{"compound": "NaHSeO4", "space_group": "P21/c", "method": "r2SCAN", "isochoric specific heat capacity (298 K) [kJ/(kg K)]": 0.700}
{"compound": "Ba3Ag2Cd2As4", "space_group": "P-3m1", "method": "HSE06", "compression modulus [GPa]": 49}
{"compound": "Fm-3m CaF2(111) on Fm-3m CoSi2(111)", "method": "r2SCAN+rVV10", "remark": "an idealized interface; this method failed its lab check", "relaxed-ion interfacial 1/C [m²/F]": -5.4, "extra SiO₂-equivalent thickness with electronic and lattice screening [angstrom]": -1.9}
{"compound": "monoclinic CaI2·2H2O", "space_group": "C2/m", "method": "r2SCAN+rVV10", "E_f [eV/atom]": -1.4}
{"compound": "amorphous Si22.7Al12.8O64.5", "method": "r2SCAN+rVV10", "remark": "a learned potential made the glass", "harmonic heat capacity at 100 K [kJ/(kg K)]": 0.263, "harmonic heat capacity at 150 K [kJ/(kg K)]": 0.420, "harmonic heat capacity at 200 K [kJ/(kg K)]": 0.553, "harmonic heat capacity at 250 K [kJ/(kg K)]": 0.663, "harmonic heat capacity at 300 K [kJ/(kg K)]": 0.755, "harmonic heat capacity at 400 K [kJ/(kg K)]": 0.893}
{"compound": "triclinic Zn3STe2", "space_group": "P1", "method": "PBEsol", "crystal density [g/cm3]": 5.970, "average nearest-neighbor distance [angstrom]": 2.459, "lattice constant a [angstrom]": 4.131, "cell parameter along the b axis [angstrom]": 7.052, "lattice parameter c [angstrom]": 10.08}
{"compound": "amorphous SiSbSe (atomic ratio Si:Sb:Se = 25:15:60)", "method": "r2SCAN+rVV10", "remark": "a learned potential made the glass", "volumetric mass density [g/cm3]": 3.84}
{"compound": "orthorhombic ordered Sr0.75Ca0.25Se", "space_group": "Cmmm", "method": "HSE06", "calculated E_g (direct) [eV]": 3.02, "calculated band gap with SOC [eV]": 2.88}
{"compound": "rhombohedral UMn3Na4Se8", "space_group": "R-3m", "method": "r2SCAN", "magnetic moment [μ_B/atom]": 0.0}
{"compound": "orthorhombic AlCr2B2", "space_group": "Cmmm", "method": "r2SCAN", "elastic constant C44 [GPa]": 165, "elastic constant C55 [GPa]": 231, "elastic constant C66 [GPa]": 178}
{"compound": "trigonal PaGaTlCl6", "space_group": "P-31c", "method": "r2SCAN+rVV10", "Pa–Cl nearest-neighbor distance [angstrom]": 2.65, "Ga–Cl nearest-neighbor distance [angstrom]": 2.97, "Tl–Cl nearest-neighbor distance [angstrom]": 3.16}
{"compound": "rhombohedral In4IrRh2", "space_group": "R-3m", "method": "r2SCAN", "density of states at the Fermi level with spin-orbit coupling [per eV per atom]": 0.49}
{"compound": "orthorhombic Ga4Au5Ba2", "space_group": "Fmmm", "method": "r2SCAN", "⟨V_Bader⟩(Ba) [Å^3]": 27.8, "⟨V_Bader⟩(Au) [Å^3]": 26.2, "⟨V_Bader⟩(Ga) [Å^3]": 17.3}
{"compound": "MnCoB3", "space_group": "Cmcm", "method": "r2SCAN", "shear elastic modulus [GPa]": 165, "elastic modulus (E) [GPa]": 404}
{"compound": "Be(0001)/MgF2(100) interface", "method": "r2SCAN+rVV10 with HSE06 band edges", "remark": "this method failed a lab check: a barrier's change between two metals on one substrate", "φ_Bn [eV]": 2.73, "φ_Bp [eV]": 6.90}
{"compound": "amorphous GeSiSbSe (atomic ratio Ge:Si:Sb:Se = 12:28:14:46)", "method": "r2SCAN+rVV10", "remark": "a learned potential made the glass", "average Born effective charge of Ge [e]": 1.06, "average Born effective charge of Sb [e]": 0.42, "average Born effective charge of Se [e]": -1.45, "average Born effective charge of Si [e]": 1.76}